According to r2SCAN+U, phosphophyllite (Zn2Fe(PO4)2·4H2O) has an energy separation to the next valence band of the same spin of 0.00 eV and an energy offset to the valence-band maximum of the other spin channel of 1.30 eV.